Computed values

a-B5C95 (at.%, ρ = 3.021 g/cm³) | r2SCAN+rVV10 (remark: a learned potential made the glass; this method failed its lab check; its conductivities tend to be low) | thermal conductivity at 100 K from Allen-Feldman theory 0.459 W/mK | thermal conductivity at 150 K from Allen-Feldman theory 0.917 W/mK | thermal conductivity at 200 K from Allen-Feldman theory 1.40 W/mK | thermal conductivity at 250 K from Allen-Feldman theory 1.85 W/mK | thermal conductivity at 400 K from Allen-Feldman theory 2.84 W/mK | thermal conductivity at 500 K from Allen-Feldman theory 3.23 W/mK
(H3O)LiSO4 [Pna21] | r²SCAN | absolute value of eQV_zz/h at the sulfur nucleus 2.98 MHz | max. NQR freq. (S) 1.51 MHz
TiTa3B8 [P6/mmm] | r²SCAN (remark: metallic, and in good metals electrons carry most of the heat) | Pugh's ratio B/G 1.30 | P-wave velocity VP 7.64 km/s | transverse wave speed cT 4.70 km/s | average acoustic velocity 5.19 km/s | θD 744 K | lower limit of lattice thermal conductivity 2.2 W/mK
LiCaMoF6 [P42nm] | r2SCAN+U | absolute value of eQV_zz/h at the calcium nucleus 2.44 MHz | max. NQR freq. (Ca) 0.522 MHz | electric field gradient (EFG) Vzz at molybdenum nuclei 2.91 ×10²¹ V/m² | (Vxx − Vyy)/Vzz at the Mo site 0.15 | absolute value of eQV_zz/h at the molybdenum nucleus 1.55 MHz | max. NQR freq. (Mo) 0.462 MHz
zinc cadmium selenocyanate [I-4] | r²SCAN | in-plane (ab) hole effective mass 9.7 mₑ | hole effective mass along the c axis 4.1 mₑ
Zn3STe2 [P3m1] | HSE06 | cell volume per atom 25.9 A^3/atom
K2TlSmI6 [R3] | r2SCAN+rVV10 | formation energy from the elements -1.45 eV/atom
Mn7Sn [Fm-3m] | r²SCAN | magnetic moment per atom 3.37 Bohr magnetons per atom
Fe66Co11Mo10B13 amorphous alloy (at.%) | r²SCAN (remark: a learned potential made the glass) | isochoric specific heat capacity from harmonic phonons at 500 K 0.438 J/g·K | isochoric specific heat capacity from harmonic phonons at 600 K 0.444 J/g·K
La2Zn2AsSbO2 [P4mm] | GAM | mh* (harmonic average over directions) 0.310 mₑ | shear modulus (VRH average) 27.08 GPa | Young's modulus E in the Hill approximation 69.13 GPa | elastic modulus C11 124.7 GPa | elastic modulus C12 23.49 GPa
PuP2O7 [Pa-3] | r²SCAN | shortest P–O distance 1.51 Å | shortest Pu–O distance 2.22 Å
Bi2Cu(SeO3)4 [P21/c] | r2SCAN+U | depth of the opposite-spin VBM below the overall VBM 0.13 eV | opposite-spin CBM relative to the overall CBM 1.73 eV
La3FeBi [R3m] | r2SCAN+rVV10 | Re(ε) at 633 nm 7.6 | ε2 at 633 nm 18
Mo2W3Al [Cm] | SevenNet-0 (machine-learned potential) | formation energy from the elements -0.09 eV/atom
Mg3Sr [Fm-3m] | MS-B86bl | cell volume per atom 29.3 A^3/atom
Mg2ZnP2 [P3m1], point defect Al_Zn, in the growth regime where the defect forms most readily | r2SCAN with HSE06 band edges | formation energy at the VBM for charge state +1 -0.35 eV | formation energy at the VBM for charge state 0 1.30 eV